DFT results

TaVMoIr (space group F-43m)
functional: SCAN
cell volume V (Z = 4): 238.6 Å³

soda niter (NaNO3)
functional: r²SCAN
cell volume V (hexagonal axes, 30 atoms): 361.6 Å³

trigonal PtTa4C4Sn (space group P3m1, No. 156)
functional: MACE-MPA-0 (machine-learned potential)
cell volume V: 156.8 Å³
number of atoms in the cell: 10

Hg3Cd8RuSe12 (space group P1)
functional: r²SCAN+rVV10
cell volume V (24 atoms): 678.2 Å³

orthorhombic ordered Ba0.5Sr0.5TiO3 (space group Imm2, No. 44)
functional: GGA-PBE
cell volume V: 257.8 Å³
number of atoms in the cell: 20
volume per atom: 12.89 Å³

tetragonal Mn2Fe9Co9 (space group P4/mmm, No. 123)
functional: r²SCAN
cell volume V: 229.2 Å³
number of atoms in the cell: 20

LiBa2Pt2 (space group Immm)
functional: GGA-PBE
cell volume V (10 atoms): 263.4 Å³
volume per atom: 26.34 Å³

hexagonal Mg3CoRh2Sn3 (space group P-62m, No. 189)
functional: r²SCAN
cell volume V (Z = 1): 157.2 Å³

trigonal CdMgS2 (space group P3m1, No. 156)
functional: PET-OMat-S (machine-learned potential)
cell volume V: 98.46 Å³
number of formula units Z: 1
volume per atom: 24.61 Å³

orthorhombic KEuPd5Cu5 (space group Cmm2, No. 35)
functional: PET-OMat-S (machine-learned potential)
cell volume V (Z = 2): 418.7 Å³

InYAl2N4 (space group P-42m)
functional: RPBE
cell volume V (Z = 1): 110.9 Å³

orthorhombic TiCoNiCu (space group Pmmm, No. 47)
functional: DFT-LDA
cell volume V: 44.40 Å³
number of formula units Z: 1

beta-PbO (space group Pbcm, No. 57)
functional: optB88-vdW
remark: doubtful: it relaxed to a cell whose proportions differ from the given one's by over 8%
cell volume V (Z = 4): 156.7 Å³

Cu2HgGeSSe3 (space group Cm)
functional: PET-OMAD-S (machine-learned potential)
cell volume V (16 atoms): 349.6 Å³

tetragonal W3Cr2 (space group P4/mmm, No. 123)
functional: GGA-PBEsol
cell volume V: 139.4 Å³
number of formula units Z: 2

tetragonal Zn5TeSe4 (space group I-4m2, No. 119)
functional: r²SCAN
cell volume V: 476.8 Å³
number of formula units Z: 2
volume per atom: 23.84 Å³

rhombohedral AgScTe2 (space group R-3m, No. 166)
functional: r²SCAN+rVV10
cell volume V (hexagonal axes, Z = 3): 317.9 Å³

cubic ZrV4Mo (space group F-43m, No. 216)
functional: HSE
cell volume V: 359.7 Å³
number of atoms in the cell: 24

monoclinic ZrIr2Co (space group C2/m, No. 12)
functional: HSE
cell volume V (Z = 2): 115.4 Å³

orthorhombic LuBi3O4Se2 (space group Amm2, No. 38)
functional: HSE06+D3
cell volume V: 343.4 Å³
number of atoms in the cell: 20

cubic MnAuNiIn (space group F-43m, No. 216)
functional: PET-OMat-S (machine-learned potential)
cell volume V (Z = 4): 256.9 Å³

triclinic MgCdZn2O4 (space group P1, No. 1)
functional: SevenNet-l3i5 (machine-learned potential)
cell volume V: 107.6 Å³
number of formula units Z: 1

monoclinic Y2AlInO6 (space group Cm, No. 8)
functional: GGA-PBEsol
cell volume V: 759.5 Å³
number of formula units Z: 6

monoclinic Mg2Ti3O8 (space group C2/m, No. 12)
functional: SevenNet-l3i5 (machine-learned potential)
cell volume V: 290.1 Å³
number of atoms in the cell: 26